{"compound": "rhombohedral WRu3Si4", "space_group": "R3, rhombohedral", "method": "HSE", "frequency of the lowest Γ-point optical mode (negative values denote imaginary frequencies) [cm^-1]": 138.0}
{"compound": "trigonal InGa2N2As", "space_group": "P3m1, trigonal", "system": "(10-10) plane strained biaxially by +1.2%", "method": "SevenNet-l3i5 (machine-learned potential)", "frequency of the lowest Γ-point optical mode (negative values denote imaginary frequencies) [cm^-1]": 56.31}
{"compound": "monoclinic yttrium niobate (YNbO4)", "space_group": "P2/c, monoclinic", "method": "GGA-PBEsol", "frequency of the lowest Γ-point optical mode (negative values denote imaginary frequencies) [cm^-1]": 142.7, "mean electronic dielectric constant ε∞": 4.983, "n∞ (orientational average)": 2.232}
{"compound": "orthorhombic NaInS", "space_group": "Cmcm, orthorhombic", "method": "PET-MAD-S 1.6 (machine-learned potential)", "frequency of the lowest Γ-point optical mode (negative values denote imaginary frequencies) [cm^-1]": 56.32}